| formula | space group | functional | result |
|---|---|---|---|
| perovskite cesium calcium fluoride (CsCaF3) | - | r2SCAN | heat capacity at 50 K and constant volume 38.0 J/(mol K); heat capacity at 100 K and constant volume 73.5 J/(mol K); heat capacity at 200 K and constant volume 104.0 J/(mol K); heat capacity at 298 K and constant volume 114.0 J/(mol K); heat capacity at 600 K and constant volume 122.0 J/(mol K); heat capacity at 1000 K and constant volume 123.5 J/(mol K) |
| tetragonal SrMgSb₂ | I4/mmm | r2SCAN+rVV10 | energy above the ground-state hull 28 meV/atom; atomisation energy per atom 3.20 eV atom⁻¹; N(EF) 0.19 per eV per atom; unenhanced Sommerfeld coefficient γ 1.80 mJ/(mol K²); mass density 4.98 g/cc; ΔEf with SOC -0.862 eV atom⁻¹ |
| cubic HfIrCoAl | F4̄3m | PBEsol+DMFT | Sommerfeld parameter γ 18.744 mJ/(mol K²) |
| tetragonal K₆O₂IBr | P4/mmm | r2SCAN+rVV10 | heat capacity at 50 K and constant volume 121 J/(mol K); heat capacity at 100 K and constant volume 184 J/(mol K); heat capacity at 200 K and constant volume 227 J/(mol K); heat capacity at 298 K and constant volume 238 J/(mol K); heat capacity at 600 K and constant volume 247 J/(mol K); heat capacity at 1000 K and constant volume 248 J/(mol K) |